First-principles data

As (space group P-3m1) / r2SCAN+rVV10 / energy above hull: 6 meV/atom / cohesive energy: 3.06 eV/atom / states at Fermi level: 0.11 per eV per atom / unenhanced Sommerfeld coefficient: 0.25 mJ/(mol K²) / density: 4.93 g/cm³ [experimental value: As (R-3m): cohesive energy 72.3 kcal/mol, or 3.14 eV per atom, Sommerfeld coefficient 0.19 mJ/(mol K²) (crystalline); As (grey metallic (rhombohedral), R-3m): density 5.72 g/cm³]
V2W (space group P63/mmc) / PBEsol+DMFT / electronic heat capacity coefficient γ: 4.965 mJ/(mol K²)
orthorhombic Sc5Ru6Al (space group Immm) / DFT-r2SCAN / energy above hull: 9 meV/atom / cohesive energy: 5.70 eV/atom / states at Fermi level: 0.78 per eV per atom / unenhanced Sommerfeld coefficient: 22.2 mJ/(mol K²) / density: 7.53 g/cm³
Mg2SiO4 (space group Fd-3m) / r2SCAN, harmonic / ratio of the lowest phonon gap's upper edge to its lower (1 if there is no gap) by r2SCAN: 1.26 / zero-point energy by r2SCAN: 89.4 meV per atom / vibrational entropy at 298 K by r2SCAN: 81.9 J/(mol K) [experimental value: standard entropy 81.7 J/(mol K) (ringwoodite, 298 K)]